According to r2SCAN+rVV10 with HSE06 band edges, P4/mcc TaTe4(100) on I-4 BAsO4(100) (remark: this method failed a lab check: a barrier's change between two metals on one substrate) has a Schottky barrier Φn of 0.387 eV and a Schottky barrier Φp of 6.36 eV.

At the r2SCAN+rVV10 with HSE06 band edges level, monolayer phosphorene on WSi2(110) (remark: this method failed a lab check: a barrier's change between two contacts, against spectra) shows a Schottky barrier Φn of 0.497 eV and a Schottky barrier Φp of 1.02 eV.

According to r2SCAN with hybrid band edges, an a-In0.7Hf0.3O1.65 gate dielectric on 4H-SiC (remark: a learned potential made the glass; this method failed a lab check: barrier for electrons) has a conduction-band offset ΔEc (In0.7Hf0.3O1.65 relative to 4H-SiC) of -1.712 eV.

At the r2SCAN+rVV10 with HSE06 band edges level, a hexagonal Ti(0001)/cubic Li2S(111) stack (remark: this method failed a lab check: a barrier's change between two metals on one substrate) shows a Schottky barrier Φn of 0.834 eV and a Schottky barrier Φp of 3.49 eV.

At the r2SCAN with HSE06 band edges level, the TaPt2/CdZnTe2(001) interface (remark: this method failed its lab check) shows a Schottky barrier Φn of 0.80 eV and a Schottky barrier Φp of 0.67 eV.

According to r2SCAN with HSE06 band edges, Mg on ZnTe(110) (remark: this method failed a lab check: a barrier's change between two contacts on one III–V crystal; this method failed a lab check: a barrier's change between two nitrides or other such compounds on Si or Ge) has a Schottky barrier Φn of 0.79 eV and a Schottky barrier Φp of 1.17 eV.

According to r2SCAN+rVV10 with HSE06 band edges, I4/m Ti4O5(100) on I41/amd HfSiO4(100) (remark: this method failed a lab check: a barrier's change between two metals on one substrate) has a Schottky barrier Φn of 1.97 eV and a Schottky barrier Φp of 5.32 eV.

At the r2SCAN+rVV10 with HSE06 band edges level, a monoclinic TaSb2(10-1)/cubic ZrO2(111) stack (remark: this method failed a lab check: a barrier's change between two metals on one substrate) shows a Schottky barrier Φn of 1.38 eV and a Schottky barrier Φp of 3.62 eV.